| Compound | Symmetry | Case | Theory | Remark | Result | measured |
|---|---|---|---|---|---|---|
| CaSc3(BO3)4 | R32 | (10-11) surface, ending in O over O and B and, on the other side, ending in O over O and Sc | r²SCAN | - | avg. surface energy γ_s 0.69 J/m2; average isotropic surface stress (positive = tensile) 1.3 N/m | - |
| Ag2FeSc8 | C2/m, No. 12 | - | r²SCAN | - | ρλ product along the least favorable axis 103 ×10⁻¹⁶ Ω m² | - |
| NaH2PO4·H2O | Pna21, No. 33 | - | r²SCAN | without LO-TO splitting | highest-frequency Γ mode without LO–TO splitting 3638 cm^-1 | - |
| Pd5YLaGe2 | P4/mmm, No. 123 | - | r²SCAN | - | elastic constant C11 152 GPa; elastic constant C12 92.3 GPa; elastic constant C13 104 GPa; elastic constant C33 175 GPa; elastic constant C44 47.4 GPa; elastic constant C66 36.7 GPa | - |
| IrSr3LiO6 | C2/c, No. 15 | - | r²SCAN | - | energy separation to the next valence band of the same spin 0.00 eV | - |
| Ga9Zn2Mg3 | Immm, No. 71 | - | r²SCAN | - | mean atoms-in-molecules (AIM) basin volume for Mg 7.3 Å³; mean atoms-in-molecules (AIM) basin volume for Zn 16.7 Å³; mean atoms-in-molecules (AIM) basin volume for Ga 21.5 Å³ | - |
| tin selenohypodiphosphate (Sn2P2Se6) | P21/c, No. 14 | lattice parameters and atomic positions from r2SCAN+rVV10 | B3LYP | it relaxed far from the starting structure | calculated electronic band gap 2.2 eV | band gap 1.73 eV (single crystal) |
| Ta2O5 | Cmcm | at 300 K | r²SCAN | - | κ_ph 7.1 W m-1 K-1; lattice thermal conductivity κ_l in the absence of isotopic disorder 7.1 W m-1 K-1; lattice contribution to the thermal conductivity with 100 nm grains 4.8 W m-1 K-1; phononic thermal diffusivity 3.3 mm²/s; isochoric volumetric heat capacity 2.17 MJ/(m³ K); heat-capacity-weighted anharmonic phonon linewidth as a percentage of frequency 2.4 | Ta2O5 (phase not stated): thermal conductivity 0.12 W/(m K) (cross-plane, 0.5-2.0 um sputtered film on silicon) |
| KLiPdCl6 | P312 | -2.4% biaxial strain in the (11-20) plane | r2SCAN+D3(BJ) | - | total energy per atom referenced to zero strain 2.372 meV/atom; mean in-plane normal stress in the tension-positive convention -0.610 GPa | - |
| BaSrTi2N4 | P4mm | - | r²SCAN | signs depend on the cell's orientation | electrooptic constant r33 -2.37 pm/V; electrooptic constant r13 -0.37 pm/V; electrooptic constant r51 -0.11 pm/V | - |
| SnHfS4 | P2/m, No. 10 | - | r2SCAN+rVV10 | - | Hf-site V_zz 8.09 ×10²¹ V/m²; EFG asymmetry (Hf) 0.29; absolute value of eQV_zz/h at the hafnium nucleus 659 MHz; position of the highest-frequency peak in the hafnium NQR spectrum 140 MHz; Sn-site V_zz 5.71 ×10²¹ V/m²; EFG asymmetry (Sn) 0.11 | - |
| Zn3TeS2 | Cc | - | HSE | - | net magnetization 0.0 μB per atom | - |
| PtNi3 | Cmcm, No. 63 | - | r2SCAN + SOC | - | magnetic polarization J (spin only) 0.66 T | Ni0.75Pt0.25 (alloy): saturation moment per atom 0.44 μB |
| InTa4SiC2 | P-6m2, No. 187 | - | r²SCAN | - | elastic constant C11 303 GPa; elastic constant C12 116 GPa; elastic constant C13 181 GPa; elastic constant C33 310 GPa; elastic constant C44 155 GPa | - |
| Ga2Pd4ZrHf | P-6m2, No. 187 | - | r²SCAN | - | elastic constant C11 250 GPa; elastic constant C12 137 GPa; elastic constant C13 109 GPa; elastic constant C33 264 GPa; elastic constant C44 41.8 GPa | - |
| NiLiN | P-6m2, No. 187 | double counting: fixed, bands: pbesol, kelvin: 600 | PBEsol+DMFT at 600 K with a fixed double counting, paramagnetic | - | DMFT gap in the paramagnetic phase 0.0 eV; ratio of the DMFT effective mass to the band mass 1.42; linear specific-heat coefficient γ (DMFT, per f.u.) 6.5 mJ/(mol K²); maximum persistent local moment μ_loc (one Cartesian component, paramagnetic DMFT) 0.20 Bohr magnetons; largest unscreened (instantaneous) local moment along one axis within DMFT 1.16 Bohr magnetons | - |
| RuNiSi2 | P21, No. 4 | - | HSE | - | calculated electronic band gap 0.0 eV | - |
| Ta3Co | P4/mmm | - | r²SCAN | - | largest site-resolved magnetic moment 1.58 Bohr magnetons; saturation magnetic polarisation J_s 0.21 T; magnitude of the spin polarization at the Fermi level 34 %; energy of the lowest non-ferromagnetic order relative to the ferromagnetic state 15 meV per magnetic atom | - |
| CoHf2 | I4/mcm, No. 140 | (1 0 1) face | r²SCAN | - | surface energy per unit area 2.1 J/m2 | - |
| Ti5Si4(001) [P41212] covered by Ti3InN(100) [Pm-3m] | - | - | r2SCAN+rVV10 | - | interface separation energy 3.46 J/m2; minimum atom–atom distance between film and substrate 1.88 angstrom; work function of Ti3InN minus that of Ti5Si4 -0.72 eV | - |
| InNi4Nd | F-43m, No. 216 | - | r²SCAN | - | atomic volume 15 Å3/atom | - |
| La2Ba2O5 | Pnma, No. 62 | p-type carriers | r2SCAN + SOC | - | absolute Seebeck coefficient S(T = 900 K) at doping level N = 1e+18 cm⁻³ 782 μV K⁻¹; absolute Seebeck coefficient S(T = 900 K) at doping level N = 1e+19 cm⁻³ 583 μV K⁻¹; absolute Seebeck coefficient S(T = 900 K) at doping level N = 1e+20 cm⁻³ 385 μV K⁻¹; absolute Seebeck coefficient S(T = 900 K) at doping level N = 1e+21 cm⁻³ 184 μV K⁻¹ | - |
| RhTl2Li3O6 | C2/m, No. 12 | - | r²SCAN | - | minimum Li–O interatomic distance 2.00 angstrom; minimum Rh–O interatomic distance 2.03 angstrom; minimum Tl–O interatomic distance 2.28 angstrom | - |
| Al3GaSb4 | P-43m, No. 215 | - | r2SCAN+rVV10 and r2SCAN | signs depend on the cell's orientation | piezoelectric stress coefficient e14 -0.12 C/m² | - |
| Fe6Ta5Ti | Immm, No. 71 | - | r²SCAN | - | net magnetization 0.4 μB per atom | - |
| IrCr3 | Pm-3n, No. 223 | zinc replacing iridium (Zn_{Ir}), on 1 of 8 sublattice sites | HSE | - | substitution energy E_sub 0.7 eV | - |
| Al2CuTi | P4/mmm, No. 123 | - | r²SCAN | - | lightness (L*) 79; color coordinate a* 0.00; b* value -1; chroma C* 2 | - |
| stannite-type InZn2CuS4 | - | (1 0 0) face, thickness t = 10.8 Å | GGA-PBEsol | - | surface energy per unit area 1.0 J/m2 | - |
| Zn2AuMg8 | Immm, No. 71 | - | r²SCAN | - | density of states at the Fermi level with spin-orbit coupling 0.27 per eV per atom | - |
| ScCoSr2PO3 | P4/nmm, No. 129 | temperature: 300 K | r²SCAN | - | wavenumber below which vibrational modes carry 50% of the heat current 115 cm^-1; wavenumber below which vibrational modes carry 90% of the heat current 397 cm^-1 | - |
| Ni3La2P4 | P-4m2, No. 115 | - | r²SCAN | - | atomic volume 17 Å3/atom | - |
| AuCuY | P-6m2, No. 187 | - | r²SCAN | metallic, and in good metals electrons carry most of the heat | bulk/shear modulus ratio 4.58; v_l 3.59 km s⁻¹; shear-wave speed c_s 1.48 km s⁻¹; average acoustic velocity 1.67 km s⁻¹; T_Debye 184 K; κ_min 0.49 W m-1 K-1 | - |